formula; symmetry; theory; εs (AMSET input); effective polar optical phonon energy [meV]
Cu3HgZn2GaSiTe8; P222, no. 16; phonons at Γ and the response to a field (r2SCAN); 13.9; 16
Ag2ZnSiS4; Pc; phonons at Γ and the response to a field (r2SCAN); 8.5; 33